Simulation summary

When TaBaSbO$_{6}$ in P$\bar{3}$1c (at 300 K) is calculated with DFT (r2SCAN), the phonon frequency below which 50% of the heat is carried for a grain size of 100 nm is 60 cm-1 and the phonon frequency below which 90% of the heat is carried for a grain size of 100 nm is 225 cm-1.
We ran DFT (r2SCAN) on UMgAgS$_{4}$ in Imma and found that its m$_{h}$* (∥ c) is 1.3 m_e, its hole effective mass along a is 4.5 m_e and its hole mass along the b-axis is 4.6 m_e.
When K$_{3}$NpP$_{2}$O$_{8}$ in P2$_{1}$/m is calculated with DFT (r2SCAN), the Np-site μ$_{spin}$ magnitude (incl. SOC) is 3.35 μ_B and the total spin magnetic moment with spin-orbit coupling is 3.89 μB per formula unit.
When ScPdP in F-43m is calculated with DFT (PBEsol) (remark: doubtful), the conduction-band effective mass is 0.58 m_e.
When cadmium metagermanate in C2/c is calculated with DFT (r2SCAN), the stiffness matrix element C$_{44}$ is 48.3 GPa, the stiffness matrix element C$_{55}$ is 35.8 GPa, the stiffness matrix element C$_{66}$ is 42.9 GPa, the stiffness matrix element C$_{15}$ is 20.4 GPa, the stiffness matrix element C$_{25}$ is 13.7 GPa and the stiffness matrix element C$_{35}$ is 24.7 GPa.
We ran DFT (r2SCAN) on ZnWTi$_{2}$ in Fm$\bar{3}$m and found that its free-carrier plasma frequency is 4.23 eV, its root-mean-square Fermi velocity is 3.28 ×10⁵ m/s and its product of electrical resistivity ρ and carrier mean free path λ is 9.81 ×10⁻¹⁶ Ω m².
We ran DFT (r2SCAN) on RhFeMn$_{2}$ in I$\bar{4}$m2 and found that its volume-normalised absorption cross-section of a small spherical particle in water over 400–700 nm is 11 μm²/μm³ and its volume-normalised absorption cross-section of a small spherical particle in water over 700–1350 nm is 3.2 μm²/μm³.
We ran DFT (r2SCAN) on Ir$_{9}$YLa$_{2}$ in R$\bar{3}$m and found that its real part of the dielectric function at 633 nm is -6.0 and its imaginary dielectric function ε$_{2}$(633 nm) is 29.
When Ag2CdSnTe3S in Cm is calculated with r²SCAN+rVV10, the F$_{vib}$ including zero-point energy at 50 K is 19 meV/atom, the F$_{vib}$ including zero-point energy at 100 K is 11 meV/atom, the F$_{vib}$ including zero-point energy at 200 K is -20 meV/atom, the F$_{vib}$ including zero-point energy at 298 K is -63 meV/atom, the F$_{vib}$ including zero-point energy at 600 K is -237 meV/atom and the F$_{vib}$ including zero-point energy at 1000 K is -528 meV/atom.
When Ga$_{3}$Pd$_{2}$Mg$_{2}$ in C2/m is calculated with DFT (r2SCAN), the L* is 83, the redness (a*) is 1, the color parameter b* is 3 and the C* (CIELAB color) is 3.
We ran GW (G₀W₀@r²SCAN) on molybdenum(III) oxide in R$\bar{3}$c and found that its calculated direct gap E$_{g}$^dir is 1.98 eV, its calculated band gap with SOC is 1.90 eV, its Z$_{VBM}$ is 0.72 and its QP weight at the CBM is 0.71.
We ran r²SCAN+rVV10 with HSE06 band edges on As on Ge's site in GeSe2 in Fdd2 (site 16b at 0.12 0.14 -0.02) and found that its donor level (0/1+) above E$_{v}$ is 1.26 eV, its donor level (0/1+) below E$_{c}$ is 1.23 eV, its acceptor level (1-/0) above E$_{v}$ is 1.41 eV and its acceptor level (1-/0) below E$_{c}$ is 1.07 eV.
We ran r²SCAN with HSE06 band edges on the Tl/4H-SiC(000$\bar{1}$) contact (remark: this method failed its lab check) and found that its n-SBH is 2.15 eV and its p-SBH is 0.99 eV.
When TiYN$_{2}$ in R$\bar{3}$m is calculated with DFT (r2SCAN), the EFG V$_{zz}$ (Y) is -4.77 ×10²¹ V/m², the electric field gradient asymmetry η at the yttrium nucleus is 0.00, the EFG V$_{zz}$ (Ti) is -0.26 ×10²¹ V/m², the electric field gradient asymmetry η at the titanium nucleus is 0.00, the Ti NQCC (absolute value) is 1.57 MHz and the max. NQR freq. (Ti) is 0.336 MHz.
We ran DFT (r2SCAN) on Al$_{3}$Cr$_{4}$Zr$_{2}$C$_{3}$ i-MAX phase and found that its Zr-4d N(E$_{F}$) per eV per Zr atom is 0.50, its Cr-3d N(E$_{F}$) per eV per Cr atom is 0.79, its Al-3p N(E$_{F}$) per eV per Al atom is 0.12 and its C-2p N(E$_{F}$) per eV per C atom is 0.095.
When NiCo$_{5}$ in P$\bar{6}$2m is calculated with DFT (r2SCAN), the interband ε$_{2}$ at 3 eV is 14 and the interband ε$_{2}$ at 5 eV is 4.2.
When TbSm$_{2}$K$_{3}$Se$_{6}$ in C2/m is calculated with r²SCAN+rVV10, the electron density-of-states effective mass is 1.3 m_e, the electron effective density of states (Nc) at room temperature is 3.9e+19 cm⁻³, the energy offset of the second conduction band from the first is 0.37 eV, the hole effective mass is 0.71 m_e, the density-of-states mass m$_{d}$* for holes is 1.4 m_e and the N$_{V}$ (300 K) is 4e+19 cm⁻³.
We ran DFT (r2SCAN) on Sr2Cu5F14 in C2/c and found that its hole mass along the b-axis is 31 m_e.
When Mg$_{3}$LaAs$_{3}$ in R$\bar{3}$ is calculated with r²SCAN+rVV10, the nearest-neighbour bond length d(Mg–As) is 2.63 Å and the nearest-neighbour bond length d(La–As) is 3.06 Å.
When the (111) surface of Mo3Zn2N in P4132 is calculated with r²SCAN+rVV10, the surface energy σ is 2.60 J m⁻².
When the $\mathrm{As_{Ge}}$ defect in trigonal potassium hexafluorogermanate is calculated with r²SCAN with HSE06 band edges (remark: further charges may be stable), the ZPL position for hole capture by a center of charge -1 is 5.59 eV, the relaxation energy for hole capture in charge state -1 is 2.04 eV, the average phonon energy for hole capture in charge state -1 is 51 meV, the Huang–Rhys factor (lower bound) for hole capture in the -1 charge state is 40.0, the classical activation energy for non-radiative capture of a hole by the defect with charge -1 is 1.55 eV and the PL band maximum ħω_max for radiative capture of a VBM hole in charge state -1 is 3.55 eV.
We ran DFT (r2SCAN) on Sn$_{3}$Ag$_{4}$MgLa$_{2}$ in P$\bar{4}$m2 and found that its EFG V$_{zz}$ (La) is 7.12 ×10²¹ V/m², its electric field gradient asymmetry η at the lanthanum nucleus is 0.77, its La NQCC (absolute value) is 35.5 MHz, its max. NQR freq. (La) is 7.12 MHz, its EFG V$_{zz}$ (Mg) is -0.49 ×10²¹ V/m² and its electric field gradient asymmetry η at the magnesium nucleus is 0.00.
We ran DFT (r2SCAN) on Ca2ZnSi in P21/m and found that its modulus of rigidity (G) is 33.2 GPa and its Young's modulus E is 80 GPa.
When KSmP2S6 in P21 is calculated with the study of doping limits (r²SCAN+rVV10, against HSE06's band edges), the n-type doping limit below the conduction band minimum is 0.98 eV and the p-type dopability limit above the valence band edge is 0.56 eV.